Simulation summary

formula, space group, method, polycrystalline transverse sound velocity [km s⁻¹], ΘD (elastic) [K]
cubic ordered Ba0.5Sr0.5Zr0.5Ti0.5O3, #216, r2SCAN meta-GGA, 4.285, 596.4